DFT results

Al2 Hg1 O4 (I-4, tetragonal) | r²SCAN | theoretical smallest direct gap 2.54 eV | bandgap calculated with spin–orbit coupling (SOC) 1.92 eV